Formula	Symmetry	Theory	Enthalpy of formation [eV per atom]
trigonal MgSrAsH	P3m1	r2SCAN	-0.95
tetragonal MgPb₂Se₂Te	I4/mmm	r2SCAN	-0.79
KSi2N3	C2/c	r2SCAN+rVV10	-1.19
hexagonal FeHf₆Sb₂	P6̄2m	r2SCAN	-0.44
rhombohedral BiNaSe₂	R3̄m	PBE	-0.74
CsAg	P-43m	PBE	0.12
CsYZnS3	Cmcm	r2SCAN	-1.78
tetragonal Mn₂HgO₄	I4₁/amd	r2SCAN	-1.58